DFT-r2SCAN gives Br1 Cs1 O3 (R3m, no. 160) a volume of the conventional unit cell (hexagonal axes, 15 atoms) of 301.1 Å³.

DFT-r2SCAN predicts that Tc4O11F6 (P-1) has a volume of the conventional unit cell (Z = 1) of 287.3 Å³ and a volume per atom of 13.68 Å³.